BaSc4Ir3Cu (P4/nmm) by r2SCAN => unit cell volume (Z = 2) 380.2 Å³, volume per atom 21.12 Å³
Nb4B2SnTe (P-6m2) by r2SCAN => unit cell volume 133.3 Å³, number of atoms in the cell 8, volume per atom 16.67 Å³
Ta2NbN3 (P-6) by PBEsol => unit cell volume 67.49 Å³, number of formula units Z 1
Na3PTe4 (I-43m) by r2SCAN+rVV10 => unit cell volume 476.5 Å³, number of atoms in the cell 16
ilmenite-type TiSnO3 (R-3) by r2SCAN => unit cell volume (hexagonal axes) 483.0 Å³, number of atoms in the cell 30
NaAuO2 (C2/m) by vdW-DF => unit cell volume 116.3 Å³, number of formula units Z 2, volume per atom 14.53 Å³
TaAl (Fd-3m) by r2SCAN+rVV10 => unit cell volume 263.8 Å³, number of atoms in the cell 16, volume per atom 16.49 Å³
SnCd2S2Se (I4mm) by PBEsol => unit cell volume (12 atoms) 262.7 Å³